First-principles data

Formula & Space group & System & Functional & Remark & Result & measured \\
\hline
Bi4Se5S & C2/m & temperature: 300 & PET-MAD, anharmonic (SCPH), at 300 K, on a structure that the potential relaxed and DFT didn't & - & volume at 300 K by SCPH in a learned potential 30.87 Å³ per atom; vibrational entropy at 300 K by SCPH in a learned potential 473 J/(mol K) & - \\
YRhSn & Pnma & - & DFT (r2SCAN) & - & energy above hull 23 meV/atom; cohesive energy 5.20 eV/atom; states at Fermi level 0.52 per eV per atom; unenhanced Sommerfeld coefficient 3.69 mJ/(mol K²); density 8.01 g/cm³; formation energy with spin-orbit coupling -0.928 eV/atom & - \\
GdNi4Ge & No. 65 & - & PBEsol+DMFT & - & electronic heat capacity coefficient γ 12.708 mJ/(mol K²) & - \\
Hf4InC3 & No. 194 & - & DFT (r2SCAN) & - & energy above hull 0.0 meV/atom; cohesive energy 7.31 eV/atom; states at Fermi level 0.19 per eV per atom; unenhanced Sommerfeld coefficient 3.60 mJ/(mol K²); density 11.92 g/cm³; formation energy with spin-orbit coupling -0.974 eV/atom & - \\
Sc3PuS4 & No. 166 & - & DFT (r2SCAN) & - & energy above hull 13 meV/atom; cohesive energy 5.52 eV/atom; states at Fermi level 0.70 per eV per atom; unenhanced Sommerfeld coefficient 13.20 mJ/(mol K²); density 5.60 g/cm³; formation energy with spin-orbit coupling -2.112 eV/atom & - \\
Cu4AgZn8 & No. 139 & - & DFT (r2SCAN) & - & energy above hull 38 meV/atom; cohesive energy 2.40 eV/atom; states at Fermi level 0.19 per eV per atom; unenhanced Sommerfeld coefficient 5.9 mJ/(mol K²); density 8.25 g/cm³ & - \\
La5Ni2Au & No. 140 & - & DFT (r2SCAN) & - & energy above hull 23 meV/atom; cohesive energy 4.41 eV/atom; states at Fermi level 0.89 per eV per atom; unenhanced Sommerfeld coefficient 16.80 mJ/(mol K²); density 7.78 g/cm³; formation energy with spin-orbit coupling -0.371 eV/atom & - \\
Zr3N4 & No. 12 & - & DFT (r2SCAN) & - & lowest optical phonon at the zone centre (negative if imaginary) 107.7 cm⁻¹; mean linear thermal expansion coefficient at 300 K 6.694 10⁻⁶/K; mean Grüneisen parameter at 300 K 1.685; heat capacity at constant pressure at 300 K 133.21 J/(mol K); entropy at 298.15 K 127.26 J/(mol K) & - \\
Sc4CuAu2Ga & R-3m & - & DFT (r2SCAN) & - & energy above hull 36 meV/atom; cohesive energy 4.37 eV/atom; states at Fermi level 0.59 per eV per atom; unenhanced Sommerfeld coefficient 11.12 mJ/(mol K²); density 7.85 g/cm³; formation energy with spin-orbit coupling -0.681 eV/atom & - \\
glassy (La2O3)0.439(ZrO2)0.561 & - & - & r2SCAN+rVV10 & a learned potential made the glass & vibrational entropy at 300 K 2.84 k_B per atom; zero-point energy 55.8 meV/atom & - \\
AcAlO3 & No. 221 & - & r2SCAN, harmonic & - & vibrational entropy at 298 K by r2SCAN 94.0 J/(mol K); highest phonon at Γ without the LO shift by r2SCAN 591 cm⁻¹; most imaginary phonon (negative, or 0 if there is none) by r2SCAN 0 cm⁻¹; frequency of the lowest optical phonon at the zone's centre by r2SCAN (negative if imaginary) 179.3 cm⁻¹; mean phonon frequency by r2SCAN 359 cm⁻¹; zero-point energy by r2SCAN 66.7 meV per atom & - \\
Cs2KPa2O7 & No. 139 & - & DFT (r2SCAN) & - & energy above hull 34 meV/atom; cohesive energy 5.84 eV/atom; states at Fermi level 0.43 per eV per atom; unenhanced Sommerfeld coefficient 12.2 mJ/(mol K²); density 6.33 g/cm³; formation energy with spin-orbit coupling -2.982 eV/atom & - \\
HfVS4 & No. 164 & - & PBEsol+DMFT & - & electronic heat capacity coefficient γ 33.738 mJ/(mol K²) & - \\
TaNi2Te2 & No. 62 & - & a learned potential, quasi-harmonic to first order, at constant pressure, on a structure that the potential relaxed and DFT didn't & - & heat capacity at constant pressure at 300 K by a learned potential 119.0 J/(mol K) & - \\
Tb3Co2Ge4 & C2/m & - & DFT (r2SCAN) & - & energy above hull 16 meV/atom; states at Fermi level 0.46 per eV per atom; unenhanced Sommerfeld coefficient 9.72 mJ/(mol K²); density 8.65 g/cm³; net moment without 4f moments 0.00 μB per formula unit & - \\
rock-salt NbC & Fm-3m & - & PBEsol+DMFT & - & electronic heat capacity coefficient γ 1.846 mJ/(mol K²) & Sommerfeld coefficient 2.84 mJ/(mol K²) (nearly stoichiometric composition) \\